{"formula": "Mn2IrB2", "sg": "Cmmm", "xc": "optB88-vdW", "magnetic moment [μB per atom]": 1.0}
{"formula": "C14H16Cu2N8S4", "sg": "P-1", "xc": "r2SCAN+D3(BJ)", "largest spin moment on one atom [μB]": 0.509}
{"formula": "Cu2HgSiTeS3", "sg": "Cm", "xc": "r2SCANh", "theoretical least direct gap [eV]": 1.19, "theoretical band gap with spin-orbit coupling [eV]": 1.15, "density [g/cm³]": 5.66, "energy above competing phases [meV/atom]": 86}
{"formula": "LuCuO2", "sg": "R-3m", "xc": "r²SCAN", "highest polar longitudinal frequency [cm-1]": 722}